First-principles data

MgPtZn2 [I4/mmm] was studied in r²SCAN, where its resistivity ρa at T = 300 K equals 6.6 μΩ cm and its c-axis resistivity at 300 K equals 12 μΩ cm.